Calculated properties

Task: estimate the SevenNet-0 (machine-learned potential) result for SrInGeH (P3m1, no. 156).
Answer: lowest optical phonon frequency at Γ (imaginary shown as negative) 69.44 cm^-1